DFT results

| crystal | symmetry | functional | result | experimental value |
|---|---|---|---|---|
| orthorhombic bismuth selenide | No. 62 | HSE06 | computed band gap E_g 1.51 eV | Bi2Se3 (tetradymite, R-3m): band gap 0.27 eV (298 K) |
| Sc₅GeTe₅ | No. 12 | r2SCAN+rVV10 | free-carrier plasma energy without interband screening 2.56 eV; lowest principal unscreened plasma frequency 2.35 eV; lowest volume plasmon energy E_p 0.75 eV; photon-energy span of the clear window above the plasmon 0.04 eV; solar absorptance at zero transmittance 63 %; T_vis of a 10 nm film 35 % | - |
| ordered Hf₀.₂₅Zr₀.₇₅ | No. 44 | r2SCAN | Hf 5d projected DOS at the Fermi level (states/eV per Hf atom) 0.57; Zr 4d projected DOS at the Fermi level (states/eV per Zr atom) 0.67 | - |
| Ta₅GaSn₂ | No. 140 | r2SCAN | imaginary part of the interband dielectric function at 3 eV 16; imaginary part of the interband dielectric function at 5 eV 11 | - |